Calculated properties

compound  space group  theory  CIE L*  a*  CIELAB b*  CIELAB chroma C*
La6Mg22Al  Fm-3m  r2SCAN  87  -1  7  7